Calculated properties

Within LDA, rock-salt SnAs (Fm-3m) is found to have a DOS near E_F (about ±0.2 eV) of 0.307 states/eV per atom and a mean carrier speed at the Fermi energy of 15.26 10⁵ m/s.